First-principles data

crystal  space group  theory  result
MgY2Ag  P4/mmm  DFT (r2SCAN)  volume of the conventional unit cell (4 atoms) 102.6 Å³
MgSb₃  Pmm2, no. 25  r²SCAN+rVV10  volume of the conventional unit cell 112.4 Å³; number of atoms in the cell 4; volume per atom 28.09 Å³
CdHgTe₂  R3m, no. 160  AM05  volume of the conventional unit cell (hexagonal axes) 418.6 Å³; number of formula units Z 3; volume per atom 34.89 Å³
TaW₄  C2/m, no. 12  DFT (r2SCAN)  volume of the conventional unit cell (Z = 2) 162.3 Å³; volume per atom 16.23 Å³
KI  Pm-3m, no. 221  DFT (r2SCAN)  volume of the conventional unit cell (Z = 1) 79.03 Å³; volume per atom 39.52 Å³
Pd₃Sn  R-3m, no. 166  HISS  volume of the conventional unit cell (hexagonal axes) 190.3 Å³; number of atoms in the cell 12
InGa₄P₂Sb₃  I-4m2, no. 119  MACE-MPA-0 (machine-learned potential)  volume of the conventional unit cell 544.8 Å³; number of formula units Z 2
Mg₂AsI  R3m, no. 160  vdW-DF  volume of the conventional unit cell (hexagonal axes, 12 atoms) 408.5 Å³